Simulation summary

r²SCAN gives Ra2LaPtO6 (Fm-3m) a plasma frequency of 1.37 eV, a rms Fermi velocity of 1.42 ×10⁵ m/s, a resistivity times mean free path of 39.9 ×10⁻¹⁶ Ω m² and a spin polarisation of current of -100 %.

r²SCAN gives Mg2NiIrGe2 (Ibam) a plasma frequency of 3.50 eV, a rms Fermi velocity of 3.97 ×10⁵ m/s, a resistivity times mean free path of 18.0 ×10⁻¹⁶ Ω m², a lowest plasma frequency of 3.01 eV, a highest plasma frequency of 3.80 eV and a resistivity times mean free path along best axis of 14.6 ×10⁻¹⁶ Ω m².

r²SCAN gives Fe2Co2Ni5 (C2/m) a plasma frequency of 6.05 eV, a rms Fermi velocity of 4.44 ×10⁵ m/s, a resistivity times mean free path of 9.46 ×10⁻¹⁶ Ω m², a lowest plasma frequency of 5.94 eV, a highest plasma frequency of 6.13 eV and a resistivity times mean free path along best axis of 8.79 ×10⁻¹⁶ Ω m².

r²SCAN predicts that Mg2Co2Al (Immm) has a plasma frequency of 3.98 eV, a rms Fermi velocity of 4.78 ×10⁵ m/s, a resistivity times mean free path of 16.6 ×10⁻¹⁶ Ω m², a lowest plasma frequency of 2.29 eV, a highest plasma frequency of 5.65 eV and a resistivity times mean free path along best axis of 9.41 ×10⁻¹⁶ Ω m².

r²SCAN gives ZrV2P (Cmcm) a plasma frequency of 3.31 eV, a rms Fermi velocity of 3.76 ×10⁵ m/s, a resistivity times mean free path of 17.5 ×10⁻¹⁶ Ω m², a lowest plasma frequency of 2.82 eV, a highest plasma frequency of 3.75 eV and a resistivity times mean free path along best axis of 14.7 ×10⁻¹⁶ Ω m².

r²SCAN predicts that Hf9InAl2 (P4/mmm) has a plasma frequency of 3.20 eV, a rms Fermi velocity of 3.21 ×10⁵ m/s, a resistivity times mean free path of 16.1 ×10⁻¹⁶ Ω m², a lowest plasma frequency of 3.16 eV, a highest plasma frequency of 3.22 eV and a resistivity times mean free path along best axis of 15.8 ×10⁻¹⁶ Ω m².

r²SCAN predicts that La3Co4Zn2 (C2/m) has a plasma frequency of 2.08 eV, a rms Fermi velocity of 2.37 ×10⁵ m/s, a resistivity times mean free path of 29.8 ×10⁻¹⁶ Ω m², a lowest plasma frequency of 1.27 eV, a highest plasma frequency of 2.90 eV and a resistivity times mean free path along best axis of 16.0 ×10⁻¹⁶ Ω m².

r²SCAN predicts that Ba2Ca4N (I4/mmm) has a plasma frequency of 1.33 eV, a rms Fermi velocity of 2.21 ×10⁵ m/s, a resistivity times mean free path of 64.8 ×10⁻¹⁶ Ω m², a lowest plasma frequency of 0.38 eV, a highest plasma frequency of 1.61 eV and a resistivity times mean free path along best axis of 45.2 ×10⁻¹⁶ Ω m².

r²SCAN gives LaAg2F6 (C2/m) a plasma frequency of 0.97 eV, a rms Fermi velocity of 1.30 ×10⁵ m/s, a resistivity times mean free path of 69.2 ×10⁻¹⁶ Ω m², a lowest plasma frequency of 0.21 eV, a highest plasma frequency of 1.64 eV and a resistivity times mean free path along best axis of 24.4 ×10⁻¹⁶ Ω m².

r²SCAN predicts that Y2Zr3Ir2 (C2/m) has a plasma frequency of 3.05 eV, a rms Fermi velocity of 2.98 ×10⁵ m/s, a resistivity times mean free path of 16.8 ×10⁻¹⁶ Ω m², a lowest plasma frequency of 2.41 eV, a highest plasma frequency of 3.43 eV and a resistivity times mean free path along best axis of 13.2 ×10⁻¹⁶ Ω m².

r²SCAN predicts that Rh2SnAs (P2_1/m) has a plasma frequency of 3.54 eV, a rms Fermi velocity of 6.82 ×10⁵ m/s, a resistivity times mean free path of 27.4 ×10⁻¹⁶ Ω m², a lowest plasma frequency of 2.50 eV, a highest plasma frequency of 4.74 eV and a resistivity times mean free path along best axis of 15.5 ×10⁻¹⁶ Ω m².

r²SCAN predicts that LaZrFe2Ge2C (Cm) has a plasma frequency of 1.81 eV, a rms Fermi velocity of 2.29 ×10⁵ m/s, a resistivity times mean free path of 37.6 ×10⁻¹⁶ Ω m², a lowest plasma frequency of 1.52 eV, a highest plasma frequency of 2.02 eV and a resistivity times mean free path along best axis of 33.1 ×10⁻¹⁶ Ω m².

r²SCAN gives La2Al3Sn (Pmm2) a plasma frequency of 3.31 eV, a rms Fermi velocity of 5.20 ×10⁵ m/s, a resistivity times mean free path of 24.5 ×10⁻¹⁶ Ω m², a lowest plasma frequency of 2.88 eV, a highest plasma frequency of 3.62 eV and a resistivity times mean free path along best axis of 20.7 ×10⁻¹⁶ Ω m².

r²SCAN predicts that Ta2Nb4W (P-1) has a plasma frequency of 6.77 eV, a rms Fermi velocity of 5.24 ×10⁵ m/s, a resistivity times mean free path of 6.22 ×10⁻¹⁶ Ω m², a lowest plasma frequency of 6.47 eV, a highest plasma frequency of 7.04 eV and a resistivity times mean free path along best axis of 5.91 ×10⁻¹⁶ Ω m².

r²SCAN gives MgRh6SiAs3 (P-6m2) a plasma frequency of 3.15 eV, a rms Fermi velocity of 3.70 ×10⁵ m/s, a resistivity times mean free path of 19.6 ×10⁻¹⁶ Ω m², a lowest plasma frequency of 3.11 eV, a highest plasma frequency of 3.17 eV and a resistivity times mean free path along best axis of 19.3 ×10⁻¹⁶ Ω m².

r²SCAN gives La2Pd5Zn (I4mm) a plasma frequency of 2.48 eV, a rms Fermi velocity of 2.83 ×10⁵ m/s, a resistivity times mean free path of 28.4 ×10⁻¹⁶ Ω m², a lowest plasma frequency of 2.34 eV, a highest plasma frequency of 2.54 eV and a resistivity times mean free path along best axis of 27.4 ×10⁻¹⁶ Ω m².